Computed values

Nb2Ir2GaSb [I-42d], missing iridium atom (VIr), optimal growth conditions for forming the defect
functional: r²SCAN with HSE06 band edges
ΔH_f (E_F = E_VBM + E_g/2): 2.52 eV

TbErAg2Se4 [Cmm2], missing selenium atom (VSe), Wyck. 4e, frac. coords 0 0.3 0.28, defect's lowest-energy growth limit
functional: r²SCAN with HSE06 band edges
remark: further charges may be stable
ΔH_f (E_F = E_VBM + E_g/2): 2.68 eV

Sr2Ti3O8 [C2/m], N on O's site, site 4i at 0.09 0 0.4, in the growth that favours it most
functional: r²SCAN with HSE06 band edges
ΔH_f (E_F = E_VBM + E_g/2): 1.99 eV

K2GeSe3 [P-1], missing germanium atom (VGe), optimal growth conditions for forming the defect
functional: r²SCAN+rVV10 with HSE06 band edges
ΔH_f (E_F = E_VBM + E_g/2): 1.03 eV

rutile tin(IV) oxide, calcium incorporated on the tin sublattice (CaSn), optimal growth conditions for forming the defect
functional: r²SCAN with HSE06 band edges
ΔH_f (E_F = E_VBM + E_g/2): 4.30 eV

FeSi-type RuGe, gallium incorporated on the germanium sublattice (GaGe), optimal growth conditions for forming the defect
functional: r²SCAN with HSE06 band edges
ΔH_f (E_F = E_VBM + E_g/2): -0.06 eV

zinc monoxide [F-43m], magnesium incorporated on the zinc sublattice (MgZn), optimal growth conditions for forming the defect
functional: r²SCAN with HSE06 band edges
ΔH_f (E_F = E_VBM + E_g/2): 0.14 eV

ScPSe3S [P-1], missing selenium atom (VSe), Wyckoff 2i, x = 0.12, y = 0.54, z = 0.79, growth conditions giving the defect its lowest formation energy
functional: r²SCAN+rVV10 with HSE06 band edges
remark: further charges may be stable
ΔH_f (E_F = E_VBM + E_g/2): 0.96 eV